First-principles data

DFT-r2SCAN gives Y5FeAg2 (Pbam) an intraband plasma frequency of 2.05 eV, a √⟨v_F²⟩ of 2.23 ×10⁵ m/s, an electrical resistivity times electron MFP of 28.2 ×10⁻¹⁶ Ω m², a min. plasma freq. of 1.49 eV, an ω$_p$,max of 2.55 eV and a resistivity–mean free path product along the best axis of 19.3 ×10⁻¹⁶ Ω m².
DFT-r2SCAN gives Ta$_4$FeNi (P4/mcc, #124) an intraband plasma frequency of 2.96 eV, a √⟨v_F²⟩ of 2.40 ×10⁵ m/s, an electrical resistivity times electron MFP of 15.4 ×10⁻¹⁶ Ω m², a min. plasma freq. of 2.88 eV, an ω$_p$,max of 3.13 eV and a resistivity–mean free path product along the best axis of 14.1 ×10⁻¹⁶ Ω m².